First-principles data

Q: What does r2SCAN shifted to the HSE06 gap give for Ge7Si25 (P1)?
A: The refractive index at 589 nm nearly normal to the ac plane is 3.88, the index of refraction at 589 nm along a principal axis tilted 10° from a is 3.89 and the refractive index at 589 nm approximately along c* is 3.90.